Computed values

orthorhombic La5IrGa2 intermetallic (Pbam) by r2SCAN -> mean Bader charge on lanthanum atoms 1.13 e, mean Bader charge on iridium atoms -2.20 e, mean Bader charge on gallium atoms -1.72 e
tetragonal FeRuAl2 intermetallic (P4/mmm) by r2SCAN -> mean Bader charge on iron atoms -1.09 e, mean Bader charge on ruthenium atoms -2.62 e, mean Bader charge on aluminum atoms 1.86 e
tetragonal YInBi intermetallic (I4/mmm) by r2SCAN+rVV10 -> mean Bader charge on yttrium atoms 1.57 e, mean Bader charge on indium atoms -0.36 e, mean Bader charge on bismuth atoms -1.22 e
monoclinic Ca2CdSnCl8 (calcium cadmium tin chloride) (P2/m) by r2SCAN+rVV10 -> mean Bader charge on calcium atoms 1.61 e, mean Bader charge on cadmium atoms 1.26 e, mean Bader charge on tin atoms 1.38 e, mean Bader charge on chlorine atoms -0.73 e
monoclinic Pd8CuAl2 intermetallic (C2/m) by r2SCAN -> mean Bader charge on palladium atoms -0.52 e, mean Bader charge on copper atoms 0.26 e, mean Bader charge on aluminum atoms 1.97 e
Cs3Rb2ReO6 (C2/m) by r2SCAN -> mean Bader charge on cesium atoms 0.83 e, mean Bader charge on rubidium atoms 0.84 e, mean Bader charge on rhenium atoms 3.07 e, mean Bader charge on oxygen atoms -1.21 e
CrRuAs (Pnma) by r2SCAN -> mean Bader charge on chromium atoms 0.95 e, mean Bader charge on ruthenium atoms -0.42 e, mean Bader charge on arsenic atoms -0.53 e
triclinic C15H15ClN4O4 (P-1) by r2SCAN+rVV10 -> mean Bader charge on carbon atoms 0.26 e, mean Bader charge on hydrogen atoms 0.12 e, mean Bader charge on oxygen atoms -0.87 e, mean Bader charge on nitrogen atoms -0.51 e, mean Bader charge on chlorine atoms -0.21 e
orthorhombic LaZn3Ge (lanthanum zinc germanide) (Cmcm) by r2SCAN -> mean Bader charge on lanthanum atoms 1.48 e, mean Bader charge on zinc atoms -0.20 e, mean Bader charge on germanium atoms -0.88 e
hexagonal ZrRhGa intermetallic (P63/mmc) by r2SCAN -> mean Bader charge on zirconium atoms 1.41 e, mean Bader charge on rhodium atoms -1.25 e, mean Bader charge on gallium atoms -0.17 e
tetragonal Sn3As2P (I4/mmm) by r2SCAN -> mean Bader charge on tin atoms 0.80 e, mean Bader charge on arsenic atoms -0.74 e, mean Bader charge on phosphorus atoms -0.92 e
Pd7B3 (P63mc) by r2SCAN -> mean Bader charge on palladium atoms -0.09 e, mean Bader charge on boron atoms 0.21 e